DFT results

crystal  symmetry  method  result
C16H17NO  P2_1, monoclinic  r2SCAN+rVV10  second-order elastic constant C44 5.5 GPa; second-order elastic constant C55 8.7 GPa; second-order elastic constant C66 5.0 GPa; second-order elastic constant C15 -0.2 GPa; second-order elastic constant C25 0.0 GPa; second-order elastic constant C35 -2.2 GPa
FeRh2O6  P-31m, trigonal  r2SCAN+U  second-order elastic constant C11 318 GPa; second-order elastic constant C12 166 GPa; second-order elastic constant C13 142 GPa; second-order elastic constant C33 218 GPa; second-order elastic constant C44 97.8 GPa; second-order elastic constant C15 -25.5 GPa